Crystal & Symmetry & Case & Method & Result & expt. \\
\hline
SrPdZn6 & P4/mmm & - & r2SCAN & formation energy -0.24 eV/atom & - \\
L12 TaCo₃ & - & no spin & r2SCAN & density 12.73 g/cm³; cohesive energy 5.59 eV/atom; states at Fermi level 0.624 per eV per atom & TaCo3 (α, Cu3Au type, Pm-3m): density = 12.25 g/cm³ (X-ray density, metastable phase, X-ray diffraction) \\
Ba2MgRe2N6 & R-3m & - & r2SCAN shifted to the HSE06 gap & calculated onset above band gap 0.71 eV; onset of direct absorption at 10 per μm 3.47 eV; direct absorption at 589 nm 0.00 per μm; efficiency of an ideal solar cell 0.5 μm thick by direct absorption 3.0 % & - \\
La4Zr3O12 & P1 & - & r2SCAN & elastic constant (C24) 38.6 GPa; elastic constant (C25) 13.0 GPa; elastic constant (C26) 2.0 GPa; elastic constant (C34) 20.0 GPa; elastic constant (C35) 16.7 GPa; elastic constant (C36) 5.2 GPa & - \\
Ag₃Te₂Se & Immm, No. 71 & - & r2SCAN & interband ε2 (0.5 eV) 74; interband ε2 (0.75 eV) 34; interband ε2 (1 eV) 13; interband ε2 (1.25 eV) 5.1; interband ε2 (1.5 eV) 2.2; interband ε2 (2 eV) 0.78 & - \\
K2CeI6 & R-3 & - & r2SCAN+rVV10 shifted to the HSE06 gap & refractive index at long wavelengths 2.07; electronic permittivity 4.30; refractive index at 589 nm 2.46; birefringence at long wavelengths 0.013; birefringence at 589 nm 0.029; onset of direct absorption at 1 per μm 2.23 eV & - \\
CaK2Se2 & P-3m1 & +1.6% biaxial strain in the (10-10) plane, other dimensions held & PBEsol+D3(BJ) & electron effective mass 0.24 m_e & - \\
AlB2-type ScB₂ & - & K(Sc), 1 in 8 & HSE06 & substitution energy 7.64 eV & - \\
BaAg2SiSe2S2 & C2 & - & r2SCAN+rVV10 and r2SCAN & strongest Raman line 308 cm-1; strongest Raman line percent of area 33; strongest Raman line efficiency 850 ×10⁻⁹ per cm per sr; total Raman efficiency 2600 ×10⁻⁹ per cm per sr; mean electronic permittivity 6.17 & - \\
Pa3Sb4 & I-43d & - & r2SCAN+rVV10 & magnetisation 0.18 T & - \\
Ba₂AgZn₃Sb₄ & P4̄m2, No. 115 & 121Sb Mössbauer parameters & r2SCAN+rVV10 & mean isomer shift against InSb -0.04 mm/s & - \\
Al0.5Ga0.5As/AlAs0.875P0.125 on GaP0.75Sb0.25(001) & - & - & HSE06 + SOC & electron barrier from the first layer into the second -0.311 eV; hole barrier from the first layer into the second 0.365 eV; calculated first layer's gap 1.878 eV; calculated second layer's gap 1.933 eV & - \\
CsOH·3H₂O & P2₁/c, No. 14 & Ba(Cs) & HSE06 & transition level above valence band (+1/0) 6.24 eV; transition level below conduction band (+1/0) 0.27 eV & - \\
Cs₃PaSe₈ & I4̄2m, No. 121 & - & r2SCAN+rVV10 & elastic constant (C11) 35.5 GPa; elastic constant (C12) 19.9 GPa; elastic constant (C13) 6.2 GPa; elastic constant (C33) 35.1 GPa; elastic constant (C44) 5.8 GPa; elastic constant (C66) 13.0 GPa & - \\
C6H6N4O4 & Cc & - & r2SCAN+rVV10 shifted to the HSE06 gap & calculated onset above band gap 0.09 eV; onset of direct absorption at 10 per μm 2.34 eV; direct absorption at 589 nm 0.00 per μm; efficiency of an ideal solar cell 0.5 μm thick by direct absorption 14.3 % & - \\
BiS₂ & C2/m, No. 12 & - & r2SCAN+rVV10 & hole mass (along a) 0.26 m_e; hole mass (along b) 0.29 m_e; hole mass (normal to the ab plane) 2.2 m_e & - \\